orthorhombic Rb3(CO3)2 in Pnnm; r2SCAN; cell volume (22 atoms) 427.5 Å³
tetragonal Pd6PH3 in P4mm; r2SCAN; cell volume 112.9 Å³; number of atoms in the cell 10; volume per atom 11.29 Å³
rhombohedral Zn2ScIn3O8 in R-3m; HSE06; cell volume (hexagonal axes) 525.3 Å³; number of atoms in the cell 42
orthorhombic EuHfO3; r2SCAN; cell volume 270.2 Å³; number of atoms in the cell 20; volume per atom 13.51 Å³
monoclinic InGaAl4Sb2As4 in Cm; GAM; cell volume (24 atoms) 658.6 Å³
orthorhombic Y4Os3Ga5 in Amm2; r2SCAN; cell volume (Z = 2) 443.8 Å³
triclinic Cd2Mg3ZnO6 in P1; r²SCAN0; cell volume (Z = 1) 154.7 Å³
hexagonal MoNi3 in P6_3/mmc; PBEsol; cell volume 91.77 Å³; number of atoms in the cell 8
cubic Fe3Ni in Fm-3m; PBE; cell volume 186.7 Å³; number of formula units Z 4
CoNi4Al5 in P4/mmm; EAM (force field); cell volume (Z = 1) 132.7 Å³; volume per atom 13.27 Å³
BiTiO3Cl in C2/m; r²SCAN+rVV10; cell volume (24 atoms) 379.9 Å³
monoclinic Sn2ZrS4Se2 in C2/m; r²SCAN+D3(BJ); cell volume 437.9 Å³; number of atoms in the cell 18
monoclinic SrCa2Al2As4 in C2/m; PET-OMat-S (machine-learned potential); cell volume (18 atoms) 485.5 Å³; volume per atom 26.97 Å³
triclinic RuPoBr6 in P-1; HSE06+D3; cell volume (Z = 4) 916.5 Å³
orthorhombic PdTiF8 in Imm2; PBE; cell volume (20 atoms) 273.2 Å³
monoclinic Zr2TaC2 in C2/c; r²SCAN+SOC; cell volume (Z = 4) 295.5 Å³
cubic GaGeBi2 in Fm-3m; AM05; cell volume 387.3 Å³; number of formula units Z 4
tetragonal MnFe3 in P4/mmm; PBEsol; cell volume 43.52 Å³; number of atoms in the cell 4
MgSc2Sn in P4/mmm; revTPSS; cell volume 87.34 Å³; number of formula units Z 1
Mn3HgTe4 in R3m; PBEsol (remark: not the ground state); cell volume (hexagonal axes) 752.0 Å³; number of formula units Z 3
wurtzite AlAs in P6_3mc; MS2; cell volume (Z = 2) 91.90 Å³; volume per atom 22.98 Å³
trigonal Hf2Ta3VC6 in P3m1; HSE06; cell volume 132.9 Å³; number of atoms in the cell 12
rhombohedral ScSbSTe2 in R3m; PBE+D3(BJ); cell volume (hexagonal axes) 397.2 Å³; number of formula units Z 3
ZrTiS4 in P21/m; PBEsol; cell volume 219.2 Å³; number of formula units Z 2; volume per atom 18.27 Å³
tetragonal LaRh2Si2N in I4/mmm; LDA; cell volume 184.4 Å³; number of atoms in the cell 12
HfCoIrSi2 in Cmme; SevenNet-0 (machine-learned potential); cell volume 289.5 Å³; number of formula units Z 4; volume per atom 14.47 Å³
SiO2 in P6222; PBE+D3; cell volume (Z = 3) 126.8 Å³
rhombohedral Cs3KBeBi2 in R3m; PET-OMat-S (machine-learned potential); cell volume (hexagonal axes, Z = 3) 1087 Å³
triclinic NaV4O10 in P-1; r²SCAN+U; cell volume (Z = 2) 390.0 Å³; volume per atom 13.00 Å³
rhombohedral ScGaO3 in R3c; PBE; cell volume (hexagonal axes, Z = 6) 330.6 Å³; volume per atom 11.02 Å³
tetragonal BaLaFeTaO6 in I-4; SCAN+rVV10; cell volume (Z = 2) 260.8 Å³
tetragonal RhCo3Ni4Al8 in P4/mmm; r2SCAN; cell volume (Z = 1) 188.3 Å³